[MS1] BaLaCuO4 (I4mm): density of electronic states g(E) within roughly 0.2 eV on either side of the Fermi level = 0.268 states/eV per atom
[DFT-r2SCAN] SnSi7C2 (Cm), +1.6% biaxial strain in the (001) plane, other dimensions held: density of electronic states g(E) within roughly 0.2 eV on either side of the Fermi level = 0.025 states/eV per atom, strain-induced change in total energy = 7.176 meV atom⁻¹, mean in-plane stress (negative in compression) = 4.142 GPa
[optPBE-vdW] CrPt6Bi (P4/mmm): density of electronic states g(E) within roughly 0.2 eV on either side of the Fermi level = 1.079 states/eV per atom, degree of spin polarisation around EF = 53.05 %, highest spin magnetic moment among all atomic sites = 2.898 μ_B
[LDA (VWN)] TiAuNiGa (F-43m): density of electronic states g(E) within roughly 0.2 eV on either side of the Fermi level = 0.625 states/eV per atom, average Fermi velocity = 3.867 10⁵ m/s
[rVV10] Mo2S3Te (P3m1): density of electronic states g(E) within roughly 0.2 eV on either side of the Fermi level = 0.401 states/eV per atom
[LDA (VWN)] infinite-layer SrCuO2 (P4/mmm), +1.6% biaxial strain in the (001) plane: density of electronic states g(E) within roughly 0.2 eV on either side of the Fermi level = 0.192 states/eV per atom, average Fermi velocity = 6.405 10⁵ m/s
[PBEsol+SOC] BaCdGa (P6_3/mmc): density of electronic states g(E) within roughly 0.2 eV on either side of the Fermi level = 0.994 states/eV per atom
[DFT (LDA)] Ir2CuZn5 (I4/mmm), in the Ni2CuZn5 lattice: density of electronic states g(E) within roughly 0.2 eV on either side of the Fermi level = 0.368 states/eV per atom